{"formula": "Sc3CoGa3Ge2", "sg": "P-62m", "xc": "MACE-MPA-0 (machine-learned potential)", "C44 [GPa]": 75.62, "VRH Poisson's ratio": 0.272, "v_L (polycrystal) [km/s]": 5.344, "transverse sound velocity v_t of the polycrystalline aggregate [km/s]": 2.991, "elastic-constant Debye temperature T_D [K]": 385.7}
{"formula": "Ag3AuO2", "sg": "R-3m", "xc": "MACE-MPA-0 (machine-learned potential)", "G_H [GPa]": 5.52, "VRH Young's modulus [GPa]": 16.12, "C11 [GPa]": 75.12, "C12 [GPa]": 67.77, "C13 [GPa]": 58.57, "C33 [GPa]": 89.08}
{"formula": "BaGaTaO5", "sg": "C2/c", "xc": "r2SCAN shifted to the HSE06 gap", "direct optical absorption onset E_onset at 1 μm⁻¹ [eV]": 5.38, "calculated E_onset − E_g [eV]": 0.34, "direct optical absorption onset E_onset at 10 μm⁻¹ [eV]": 5.80, "optical absorption coefficient for vertical transitions at a wavelength of 589 nm [per μm]": 0.00, "limiting efficiency of a 0.5-micrometre-thick solar cell based on the direct absorption spectrum [%]": 0.0}
{"formula": "Ti3W3Al2", "sg": "R32", "xc": "DFT-PBEsol", "lowest optical-branch frequency at the BZ center (negative for an imaginary mode) [cm⁻¹]": 70.32}
{"formula": "Na2PuO4", "sg": "Pbam", "xc": "DFT (r2SCAN)", "enthalpy of formation [eV atom⁻¹]": -2.46}
{"formula": "C10H16N6O6", "sg": "P21/c", "xc": "r2SCAN+rVV10 shifted to the HSE06 gap", "refractive index at 589 nm for light polarized at 20° to a": 1.53, "index of refraction along b at a wavelength of 589 nm": 1.71, "refractive index (589 nm, 45° from c)": 1.79}
{"formula": "3R-silver nickel oxide", "xc": "r2SCAN+U", "remark": "has imaginary modes; without LO-TO splitting", "highest phonon wavenumber at q = 0 (without LO–TO splitting) [cm⁻¹]": 584}
{"formula": "Mn2ZnC", "sg": "R3m", "xc": "DFT (r2SCAN)", "N(E_F) [per eV per atom]": 0.32}